Formula & System & Theory & Remark & Transition level above valence band (+1/0) [eV] \\
\hline
columbite-type zinc metavanadate & $\mathrm{Mo_{V}}$ center & r2SCAN with HSE06 band edges & further charges may be stable & 2.70 \\